Simulation summary

1. BaFeTeO6 in P312: r2SCAN meta-GGA (remark: doubtful) directional harmonic mean hole mass ⟨1/mh*⟩⁻¹ 4.220 m_0
2. VMo3 in P4/mmm: MACE-MPA-0 (machine-learned potential) ΔHf -0.10 eV per atom
3. La2RhPd4Sb3 in P-4m2: r2SCAN meta-GGA worst-axis ρ0λ 40.5 ×10⁻¹⁶ Ω m²
4. rock-salt KCl in Fm-3m: r2SCAN and r2SCAN+rVV10 largest ωLO among the polar modes 218 1/cm; vs measured: zone-centre LO phonon = 212 cm⁻¹ (NaCl structure, electric-field-induced Raman)